First-principles data

[r²SCAN] Sr-Ca-Mg-In compound SrCaMg2In4 (space group R-3m, no. 166): shortest Mg–In bond length = 2.94 Å, shortest Ca–In bond length = 3.27 Å, shortest Sr–In bond length = 3.49 Å
[r²SCAN] PaUSbN2 (space group I4mm): m(Pa) = 0.10 Bohr magnetons, m(U) = 1.61 Bohr magnetons, m(Sb) = -0.09 Bohr magnetons, m(N) = -0.05 Bohr magnetons
[r²SCAN+U ΔSCF, scaled to measurement] KGdO2 (potassium gadolinium oxide) (space group R-3m, no. 166): estimated position of the lowest-energy 4f–5d absorption of trivalent cerium = 2.36 eV
[r²SCAN] La-Rh-Zn-Ga compound La2RhZn4Ga3 (space group P-4m2, no. 115): La 5d PDOS per atom integrated over occupied states = 2.3, band center ε_5d − EF of occupied La states = -2.32 eV, La 4f PDOS per atom integrated over occupied states = 0.2, band center ε_4f − EF of occupied La states = -1.53 eV, Rh 4d PDOS per atom integrated over occupied states = 8.6, band center ε_4d − EF of occupied Rh states = -2.01 eV
[r²SCAN] Li-Hg compound Li5Hg3 (space group Cmmm, no. 65): spectral reflectance R(λ) at 450 nm = 86 %, spectral reflectance R(λ) at 550 nm = 85 %, spectral reflectance R(λ) at 633 nm = 83 %, spectral reflectance R(λ) at 650 nm = 83 %
[GGA-PBEsol] SrLaPSe (space group R3m, no. 160), neutral vacant P site, relative to the pure elements, supercell of 28 atoms (remark: doubtful): energy of formation = 3.12 eV
[r²SCAN] Fe2Pd7Pt2 (space group P-1): elastic stiffness C45 = -9.4 GPa, elastic stiffness C46 = -8.9 GPa, elastic stiffness C56 = -8.3 GPa
[r²SCAN] DyP (dysprosium phosphide) (space group Fm-3m, no. 225): theoretical density = 7.07 g/cc, energy relative to competing phases = -272 meV atom⁻¹, DOS at EF = 0.08 per eV per atom; vs lab value: density 7.107 g/cm³ (X-ray)
[r²SCAN+rVV10] GaPO4(0001)/NaBiO3(0001): ideal work of separation (W_sep) = 0.94 J/m^2, shortest interfacial contact distance = 1.84 Å, interfacial dipole shift = 2.72 eV
[r²SCAN] La-Mg-Ag-Ga compound La2MgAg4Ga3 (space group P-4m2, no. 115): Mg NQCC (absolute value) = 0.466 MHz, highest-frequency Mg NQR line = 0.140 MHz
[r²SCAN] Sr2PdZn4Si3 (strontium palladium zinc silicide) (space group P-4m2, no. 115): spectral reflectance R(λ) at 450 nm = 56 %, spectral reflectance R(λ) at 550 nm = 49 %, spectral reflectance R(λ) at 633 nm = 47 %, spectral reflectance R(λ) at 650 nm = 45 %
[r²SCAN] Lu3Mg2GaGe2O12 (space group I41/acd, no. 142), (110) surface plane: surface energy σ = 1.94 J/m^2
[r²SCAN] Ba-Pt-Ag compound Ba4PtAg (space group P4/mmm, no. 123): Im ε_inter at ħω = 0.5 eV = 39, Im ε_inter at ħω = 0.75 eV = 29, Im ε_inter at ħω = 1 eV = 30, Im ε_inter at ħω = 1.25 eV = 23, Im ε_inter at ħω = 1.5 eV = 10, Im ε_inter at ħω = 2 eV = 3.4
[GGA-PBEsol] Ti-Fe-Zn compound TiFe4Zn (space group F-43m, no. 216), (110) plane strained biaxially by +1.6% (remark: doubtful): net magnetization = 0.95 Bohr magnetons per atom
[HSE12] ZrVSi (zirconium vanadium silicide) (space group P4/nmm, no. 129), using the NbVSi cell parameters: density of states within about 0.2 eV of the Fermi energy = 0.308 states/eV per atom
[r²SCAN+rVV10] C12H11N3OS (space group P-1, no. 2): elastic stiffness C24 = 6.3 GPa, elastic stiffness C25 = -2.6 GPa, elastic stiffness C26 = -1.7 GPa, elastic stiffness C34 = -1.4 GPa, elastic stiffness C35 = -3.7 GPa, elastic stiffness C36 = 1.1 GPa
[optPBE-vdW] Sn4SiCGe4 (space group P1, no. 1), (001) plane strained biaxially by +1%: E_strained − E_unstrained = 1.647 meV atom⁻¹, mean in-plane normal stress in the tension-positive convention = 1.109 GPa
[r²SCAN] Ho5O4(TeO3)2Cl3 (space group C2/m, no. 12): electron DOS mass mde = 3.1 m0, NC (300 K) = 1.4e+20 cm⁻³, energy of the next conduction band above the lowest one = 0.61 eV, hole effective mass = 2.1 m0, density of states effective mass of holes = 7.3 m0, NV (300 K) = 5e+20 cm⁻³
[r²SCAN] Ta4AlGeC2 (space group P-6m2, no. 187): elastic stiffness C11 = 310 GPa, elastic stiffness C12 = 136 GPa, elastic stiffness C13 = 174 GPa, elastic stiffness C33 = 316 GPa, elastic stiffness C44 = 172 GPa
[r²SCAN+rVV10] CsKSeS (space group P3m1, no. 156): S NQCC (absolute value) = 46.1 MHz, highest-frequency S NQR line = 23.1 MHz
[HSE12s] UCu2As2 (uranium copper arsenide) (space group P-3m1, no. 164): density of states within about 0.2 eV of the Fermi energy = 0.056 states/eV per atom, spin polarization near EF = 94.69 %, maximum atom-resolved spin moment = 1.896 Bohr magnetons
[SCAN+rVV10] Pd-Al compound Pd2Al (space group P63/mmc, no. 194): cell volume per atom = 14.2 A^3/atom
[HSE] MgHg3Te4 (space group P-43m), interstitial Hg (remark: further charges may be stable): (+/2+) CTL above the VBM = 0.75 eV, (+/2+) CTL below the CBM = 0.01 eV, (0/+) CTL above the VBM = 0.77 eV, donor ionization energy (0/+) = 0.00 eV
[r²SCAN] KNaPrTaO5 (space group P4/nmm), at 300 K: cutoff frequency for 50% of the phonon heat transport = 46 1/cm, cutoff frequency for 90% of the phonon heat transport = 268 1/cm
[r²SCAN] Y-Ru-Sn compound Y3Ru2Sn3 (space group C2/m, no. 12): Im ε_inter at ħω = 0.5 eV = 64, Im ε_inter at ħω = 0.75 eV = 45, Im ε_inter at ħω = 1 eV = 34, Im ε_inter at ħω = 1.25 eV = 25, Im ε_inter at ħω = 1.5 eV = 26, Im ε_inter at ħω = 2 eV = 20
[r²SCAN] SrPdIrO6 (strontium palladium iridium oxide) (space group P-31c, no. 163): mean atoms-in-molecules (AIM) charge on Sr = 1.71 e, mean atoms-in-molecules (AIM) charge on Pd = 1.54 e, mean atoms-in-molecules (AIM) charge on Ir = 2.26 e, mean atoms-in-molecules (AIM) charge on O = -0.92 e
[r²SCAN] Mn2Co4Zn2C (manganese cobalt zinc carbide) (space group I4/mmm, no. 139): cell volume per atom = 11.2 A^3/atom
[HSE] Er-Ag-Pb compound ErAgPb (space group P-62m, no. 189), valence-band holes: Seebeck coefficient α for a doping density of 1e+18/cm³ at 600 K = -12 μV K⁻¹, Seebeck coefficient α for a doping density of 1e+19/cm³ at 600 K = -12 μV K⁻¹, Seebeck coefficient α for a doping density of 1e+20/cm³ at 600 K = -8 μV K⁻¹, Seebeck coefficient α for a doping density of 1e+21/cm³ at 600 K = 44 μV K⁻¹
[r²SCAN+rVV10] Ba6PdN2 (barium palladium nitride) (space group C2/m, no. 12): ωp = 1.36 eV, r.m.s. Fermi speed = 2.71 ×10⁵ m/s, ρλ = 76.8 ×10⁻¹⁶ Ω m², minimum plasma energy ħω_p = 1.08 eV, largest principal plasma frequency = 1.52 eV, ρ0λ along the best axis = 61.1 ×10⁻¹⁶ Ω m²
[HSE] Nb-Zn compound Nb6Zn7 (space group R-3m, no. 166), In at the Zn position (6-fold site), on 1 of 28 sublattice sites: substitution energy = 0.19 eV
[M08-HX] CdZn5O6 (cadmium zinc oxide) (space group Pmm2, no. 25): calculated min. direct gap = 5.253 eV
[HSE] AgIn2AsTe2 (space group I-4m2, no. 119): calculated min. direct gap = 0.47 eV